Simulation summary

With r2SCAN+rVV10, we obtain for Hf2 Sb3 Te1 [Cm, monoclinic] a volumetric mass density of 9.58 g/cm^3, an energy relative to the most stable decomposition products of 26 meV/atom, a cohesive energy per atom of 4.65 eV/atom and a N(E_F) of 0.38 per eV per atom.
Calculations on Ni3 Sn4 [C2/m, monoclinic] with DFT (PBEsol) yield a volumetric mass density of 8.84 g/cm^3, an energy relative to the most stable decomposition products of -15 meV/atom and a N(E_F) of 0.40 per eV per atom. In experiments on Ni3 Sn4 (C2/m), the density is 8.65 g/cm³ (298 K).
With r2SCAN+rVV10, we obtain for Bi2 Cu1 In1 O6 [C2/m, monoclinic] a volumetric mass density of 8.33 g/cm^3, an energy relative to the most stable decomposition products of 80 meV/atom and a cohesive energy per atom of 4.16 eV/atom.
With DFT (r2SCAN), we obtain for Co4 Cu3 Ir1 Ni4 [P3̄m1, trigonal] a volumetric mass density of 10.55 g/cm^3, an energy relative to the most stable decomposition products of 84 meV/atom, a cohesive energy per atom of 4.63 eV/atom and a N(E_F) of 0.90 per eV per atom.
Calculations on Mg1 Pb3 S4 [I4/mmm, tetragonal] with r2SCAN+rVV10 yield a volumetric mass density of 6.60 g/cm^3 and a cohesive energy per atom of 3.78 eV/atom.
Calculations on amorphous Si53Al47 oxynitride with 22% N with r2SCAN+rVV10 (remark: a learned potential made the glass) yield a gravimetric density of 2.828 g/cm^3, an elastic modulus of 127.509 GPa, a cation coordination number (mean) of 4.137, a bond length averaged over all bonds of 1.742 Å and a formation energy per atom of -2.580 eV/atom.
Calculations on Ba4 Ca1 Nb3 O12 [Im3̄m, cubic] with DFT (r2SCAN) yield a volumetric mass density of 6.10 g/cm^3.
Calculations on a-Hf₂₉.₄Si₆.₉O₄₅.₉N₁₇.₈ with r2SCAN+rVV10 (remark: a learned potential made the glass) yield a gravimetric density of 8.551 g/cm^3, an elastic modulus of 157.671 GPa, a cation coordination number (mean) of 5.755, a bond length averaged over all bonds of 2.066 Å and a formation energy per atom of -2.977 eV/atom.
Calculations on As1 Ge1 Ta1 [C2/m, monoclinic] with DFT (r2SCAN) yield a volumetric mass density of 9.93 g/cm^3, an energy relative to the most stable decomposition products of 135 meV/atom, a cohesive energy per atom of 5.19 eV/atom and a N(E_F) of 0.28 per eV per atom.
With r2SCAN+D4, we obtain for As2 Ga4 O11 [P1, triclinic] a volumetric mass density of 4.36 g/cm^3 and an energy relative to the most stable decomposition products of 64 meV/atom.
With a learned potential, we obtain for amorphous arsenic-tellurium (35 at.% As and 65 at.% Te) a specific mass of 5.492 g/cm^3, an atom density of 30.296 atoms/nm³ and a mean number of nearest neighbours per atom of 2.569.
With DFT (PBEsol), we obtain for MnCo3 [P4/mmm] a volumetric mass density of 8.779 g/cm^3 and a mean nearest-neighbour (NN) spacing of 2.419 Å.
With DFT (r2SCAN), we obtain for C2 Mo2 Ti1 [R3̄m, rhombohedral] a volumetric mass density of 7.65 g/cm^3, an energy relative to the most stable decomposition products of 45 meV/atom, a cohesive energy per atom of 6.70 eV/atom and a N(E_F) of 0.57 per eV per atom.
With r2SCAN+U, we obtain for Ge1 Ni1 O2 [C2/m, monoclinic] a volumetric mass density of 5.95 g/cm^3 and an energy relative to the most stable decomposition products of 546 meV/atom.
Calculations on C2 N3 Ti8 [R3̄m, rhombohedral] with DFT (r2SCAN) yield a volumetric mass density of 4.84 g/cm^3, an energy relative to the most stable decomposition products of 45 meV/atom, a cohesive energy per atom of 6.47 eV/atom and a N(E_F) of 0.49 per eV per atom.
Calculations on Hf1 Ir6 Sc5 [Immm, orthorhombic] with DFT (r2SCAN) (remark: elastically unstable) yield a volumetric mass density of 12.8 g/cm^3.